Computed values

Calculations on ZnHfO3 (R3c) (+1.5% uniaxial strain along [1-100]) with HISS yield a theoretical band gap of 6.29 eV.